When Ba4Lu6O13 in Iba2 is calculated with r2SCAN meta-GGA, the hole mass (along c) is 0.71 m_e and the hole mass (along a) is 0.96 m_e.

We ran r2SCAN+U on LiPbVCl6 in P312 and found that its mean Bader basin volume (Li) is 3.6 Å³, its mean Bader basin volume (Pb) is 24.5 Å³, its mean Bader basin volume (V) is 9.4 Å³ and its mean Bader basin volume (Cl) is 30.4 Å³.

We ran r2SCAN meta-GGA on Pd8BAs2 in C2/m and found that its plasma frequency is 4.30 eV, its rms Fermi velocity is 5.37 ×10⁵ m/s, its resistivity times mean free path is 15.1 ×10⁻¹⁶ Ω m², its lowest plasma frequency is 3.47 eV, its highest plasma frequency is 5.16 eV and its resistivity times mean free path along best axis is 11.0 ×10⁻¹⁶ Ω m².

When Y3Co2Ge4 in C2/m is calculated with r2SCAN meta-GGA, the rms displacement along one axis at 0 K (Y) is 0.038 Å, the rms displacement along one axis at 0 K (Co) is 0.042 Å and the rms displacement along one axis at 0 K (Ge) is 0.041 Å.

When FePdSb2 in P-3m1 is calculated with r2SCAN+rVV10, the volume is 19.7 Å³ per atom.

When a (110)-oriented surface of Zn2GeS4 in Pmn21 is calculated with r2SCAN meta-GGA, the surface ionization energy is 6.49 eV.

We ran HSE06 hybrid DFT on RbKPdAs in Ama2 and found that its sizes of the largest moments within atomic spheres (Pd) is 0.19 μB and its sizes of the largest moments within atomic spheres (As) is 0.14 μB.

When Y3Sc7Ni4 in C2/m is calculated with r2SCAN meta-GGA, the volume is 21.5 Å³ per atom.

When Cl on O's site in Mg3(BO3)2 in Pnnm (site 8h at 0.2 0.7 0.36, in the growth that favours it most) is calculated with r2SCAN with HSE06 band edges, the formation energy with Fermi level at valence band top (charge +1) is -1.16 eV, the formation energy with Fermi level at valence band top (charge 0) is 4.18 eV and the formation energy with Fermi level at valence band top (charge -1) is 8.97 eV.

We ran GGA-PBEsol on inverse spinel Mg2SnO4 in Imma and found that its formation energy is -2.34 eV per atom.

We ran r2SCAN+rVV10 on the SbSe2 bilayer and found that its normal stiffness is 47.6 GPa/nm, its shear stiffness is 10.8 GPa/nm and its gap between the layers' outermost nuclei is 2.061 Å.

When fcc Al(110) on a rhombohedral CsGeI3(11-20) substrate is calculated with r2SCAN+rVV10, the shortest distance across is 2.80 Å and the interface dipole is 0.153 eV.

When Zr3NiSi3 in C2/m is calculated with r2SCAN meta-GGA, the unscreened plasma energy of free electrons is 2.41 eV, the least unscreened plasma energy over polarisations is 2.21 eV, the lowest plasmon is 18.30 eV, the sunlight absorbed by an opaque piece is 47 %, the daylight through a 10 nm film is 26 % and the width of hyperbolic range is 0.00 eV.

We ran r2SCAN meta-GGA on Ca2Ag5Zn5 in Pmmm and found that its interband ε2 (0.5 eV) is 71, its interband ε2 (0.75 eV) is 42, its interband ε2 (1 eV) is 23, its interband ε2 (1.25 eV) is 14, its interband ε2 (1.5 eV) is 12 and its interband ε2 (2 eV) is 7.8.

When Sc3Mg7 in C2/m is calculated with r2SCAN meta-GGA, the absorption of a small sphere in water (400 to 700 nm) is 21 μm²/μm³ and the absorption of a small sphere in water (700 to 1350 nm) is 5.3 μm²/μm³.

We ran r2SCAN meta-GGA on a (011)-oriented surface of Ca2TiO4 in Pbam and found that its surface energy is 1.07 J/m².

We ran r2SCAN meta-GGA on V5W4 in P-3m1 and found that its elastic constant (C11) is 296 GPa, its elastic constant (C12) is 205 GPa, its elastic constant (C13) is 225 GPa, its elastic constant (C33) is 319 GPa, its elastic constant (C44) is 63.7 GPa and its elastic constant (C14) is -25.5 GPa.

We ran HSE06 hybrid DFT on CuAsSe2 in Cm and found that its theoretical least direct gap is 0.81 eV, its theoretical band gap with spin-orbit coupling is 0.16 eV and its theoretical least direct gap with spin-orbit coupling is 0.78 eV.

We ran HSE06 hybrid DFT on Mo4Ru3Al in P4/mmm and found that its formation energy is 0.01 eV per atom.

When Ga2SiTe in I-42d is calculated with r2SCAN meta-GGA, the density is 4.75 g/cm³, the energy above competing phases is 24 meV/atom and the cohesive energy is 3.35 eV/atom.

When MnGeO4 in P2/c is calculated with r2SCAN meta-GGA, the formation energy is -1.88 eV per atom.

When C4H12Cl2CoN20 in P4nc (at 16 GPa) is calculated with TASK, the largest spin moment on one atom is 0.917 μB.

We ran r2SCAN meta-GGA on IrPtB in Fdd2 and found that its interband ε2 (0.5 eV) is 88, its interband ε2 (0.75 eV) is 78, its interband ε2 (1 eV) is 46, its interband ε2 (1.25 eV) is 31, its interband ε2 (1.5 eV) is 23 and its interband ε2 (2 eV) is 17.

When Mg2PbZnS4 in P3m1 is calculated with PBEsol+D3(BJ), the theoretical band gap is 1.27 eV.